DFT results

Crystal & Space group & System & Functional & Remark & Static permittivity \\
\hline
Ti2ScKO6 & R-3, rhombohedral & - & PBE0 & - & 19.3 \\
Co2SiP4O14 & C2/c, monoclinic & - & r2SCAN+U and HSE06 & - & 6.1 \\
RaLi4Sb2 & R-3m, rhombohedral & - & PBEsol & doubtful & 19.1 \\
Ca3SrS4 & P4/mmm, tetragonal & [110] axis strained uniaxially by +1.5% & r2SCAN+D3(BJ) & - & 11.3 \\